First-principles data

Compound	Space group	Method	Result
TaVCS2	P3m1	r2SCAN+D3(BJ)	unit cell volume (Z = 1) 73.36 Å³
BaSr2P2O8	R-3m	r2SCAN+rVV10	unit cell volume (hexagonal axes, Z = 3) 512.9 Å³; volume per atom 13.15 Å³
intermetallic ScOs2	Fd-3m	vdW-DF-cx	unit cell volume 394.7 Å³; number of formula units Z 8; volume per atom 16.45 Å³
Rb2N3I	P4/mbm	r2SCAN	unit cell volume (Z = 2) 318.9 Å³
indium gallium aluminum arsenide (InGaAlAs3)	P3m1	PET-OMat-S (machine-learned potential)	unit cell volume (Z = 1) 153.6 Å³
MgAg2Zn3	P6/mmm	rev-vdW-DF2	unit cell volume 103.8 Å³; number of formula units Z 1
intermetallic Ru4Co	Immm	PBEsol	unit cell volume (10 atoms) 127.4 Å³; volume per atom 12.74 Å³
potassium indium sulfide (KInS2)	Pna2_1	r2SCAN	unit cell volume (16 atoms) 457.2 Å³; volume per atom 28.58 Å³
scandium indium gallium oxide (ScIn6GaO12)	R3	MACE-MPA-0 (machine-learned potential)	unit cell volume (hexagonal axes) 759.2 Å³; number of atoms in the cell 60; volume per atom 12.65 Å³
Zr2Sc2SbAs	I4mm	r2SCAN	unit cell volume 257.6 Å³; number of atoms in the cell 12
Ti3Te2Se	C2/m	BEEF-vdW	unit cell volume 546.8 Å³; number of formula units Z 4; volume per atom 22.78 Å³
CsMo3Te3	P63/m	r2SCAN+rVV10	unit cell volume 409.1 Å³; number of atoms in the cell 14
cadmium beryllium molybdenum oxide (Cd16Be7MoO24)	Pm	r2SCAN	unit cell volume 603.4 Å³; number of formula units Z 1
cadmium mercury selenide (Cd2HgSe3)	P3m1	PBEsol	unit cell volume (Z = 1) 170.3 Å³
Ge2Sb2Se2Te3	Cm	SevenNet-l3i5 (machine-learned potential)	unit cell volume (Z = 2) 538.7 Å³; volume per atom 29.93 Å³
Na2RbTeH	P4/mmm	r2SCAN	unit cell volume 134.8 Å³; number of atoms in the cell 5; volume per atom 26.96 Å³
Ga3InSb3As	Amm2	PBE+D3	unit cell volume 478.6 Å³; number of formula units Z 2
TaBaNO2	P4mm	HSE06	unit cell volume 70.90 Å³; number of atoms in the cell 5; volume per atom 14.18 Å³
zincblende SiGe	F-43m	GFN1-xTB (tight binding)	unit cell volume 185.2 Å³; number of formula units Z 4; volume per atom 23.15 Å³
AuBS2	I-42d	r2SCAN	unit cell volume 256.2 Å³; number of atoms in the cell 16
Cd4STe3	Pm	PBEsol	unit cell volume 236.9 Å³; number of formula units Z 1; volume per atom 29.61 Å³
PtTiO4	Pnma	r2SCAN	unit cell volume (24 atoms) 297.4 Å³
intermetallic Pd9Al2Sn	P4/mmm	r2SCAN	unit cell volume 180.2 Å³; number of atoms in the cell 12; volume per atom 15.02 Å³
Sb2WO6	Aea2	PET-OMAD-S (machine-learned potential)	unit cell volume (36 atoms) 486.0 Å³
intermetallic Y3HfZn4	P4/mmm	HSE06	unit cell volume (8 atoms) 173.3 Å³; volume per atom 21.66 Å³
magnesium antimonide (MgSb4)	P2_1/c	PBEsol	unit cell volume (10 atoms) 308.7 Å³; volume per atom 30.87 Å³
strontium ruthenium niobium oxide (Sr2RuNbO6)	P2_1/c	r2SCAN	unit cell volume 251.2 Å³; number of formula units Z 2
SmIn2Ga3O9	P63cm	r2SCAN	unit cell volume 357.6 Å³; number of formula units Z 2; volume per atom 11.92 Å³
NaAsS2	R-3	r2SCAN	unit cell volume (hexagonal axes, 72 atoms) 1768 Å³
CoGeTeO6	P-31c	r2SCAN+U	unit cell volume (18 atoms) 194.0 Å³
intermetallic Mn2Fe4Al3In3	I4/mmm	r2SCAN	unit cell volume 364.1 Å³; number of atoms in the cell 24; volume per atom 15.17 Å³
SiBiTe3	R-3	HSE06+D3	unit cell volume (hexagonal axes, 30 atoms) 1011 Å³; volume per atom 33.70 Å³